MnCu4Zn15 (space group No. 123)
functional: DFT-r2SCAN
site moments (Mn): 3.49 μB

KNa2RhF8 (space group No. 10)
functional: DFT-r2SCAN
site moments (Rh): 0.72 μB

Sc5Co2Ag (space group No. 140)
functional: DFT-r2SCAN
site moments (Co): 0.66 μB

Sr2Mn(CO3)F5 (space group No. 14)
functional: r2SCAN+U
site moments (Mn): 3.34 μB

Cd2NiPaO6 (space group No. 12)
functional: r2SCAN+U
site moments (Ni): 1.01 μB

Zr2Fe3Ge (space group No. 194)
functional: DFT-r2SCAN
site moments (Zr): -0.65 μB
site moments (Fe): 2.34 μB

TlPuV2O8 (space group No. 12)
functional: r2SCAN+U
site moments (Pu): 2.75 μB

CsTl2CeCl6 (space group P21/c)
functional: r2SCAN+U
site moments (Ce): 0.99 μB

WFeRh2 (space group No. 139)
functional: DFT-r2SCAN
site moments (W): -0.25 μB
site moments (Fe): 2.95 μB
site moments (Rh): 0.15 μB

Li4AlIrO6 (space group C2)
functional: DFT-r2SCAN
site moments (Ir): 0.86 μB

KYFeCl6 (space group No. 5)
functional: r2SCAN+U+rVV10
site moments (Fe): 3.63 μB

BaAgAmSe3 (space group No. 63)
functional: r2SCAN+rVV10
site moments (Am): 6.04 μB